Computed values

* CoCuW<sub>2</sub>P<sub>4</sub> in P-3m1: PBEsol volume of the conventional unit cell (Z = 1) 107.7 Å³
* PbAs<sub>2</sub>O<sub>6</sub> in P-31m: MACE-MPA-0 (machine-learned potential) unit-cell volume 120.0 Å³, number of atoms in the cell 9
* KAgIn<sub>2</sub>Te<sub>4</sub> in I-4: PBE unit cell volume 637.7 Å³, number of formula units Z 2, volume per atom 39.86 Å³
* B1 RbH: PBE unit cell volume (Z = 4) 223.8 Å³
* Mg<sub>2</sub>Cr<sub>2</sub>O<sub>7</sub> in C2/m: r2SCAN+rVV10 volume of the conventional unit cell 255.3 Å³, number of formula units Z 2
* GaAl<sub>3</sub>P<sub>2</sub>Sb<sub>2</sub> in R3m: SevenNet-l3i5 (machine-learned potential) volume of the unit cell (hexagonal axes) 606.6 Å³, number of formula units Z 3, volume per atom 25.28 Å³
* FeSn<sub>2</sub> in P4/mmm: r2SCAN volume of the unit cell (Z = 1) 62.23 Å³
* Li2SrTa2Te7 in I4/mmm: PET-MAD-S 1.6 (machine-learned potential) cell volume V 696.1 Å³, number of formula units Z 2, volume per atom 29.00 Å³
* Sc3In2N5 in P4/nmm: r2SCAN unit cell volume 950.4 Å³, number of formula units Z 8, volume per atom 11.88 Å³
* LuSbO<sub>4</sub> in I4<sub>1</sub>md: r2SCAN volume of the unit cell (24 atoms) 307.9 Å³, volume per atom 12.83 Å³
* Na<sub>5</sub>PO<sub>4</sub>Te in P4/nmm: r2SCAN unit-cell volume 415.4 Å³, number of formula units Z 2
* Li<sub>2</sub>SrGeSe<sub>2</sub>S<sub>2</sub> in Fmm2: PET-OMAD-S (machine-learned potential) conventional cell volume (Z = 4) 697.2 Å³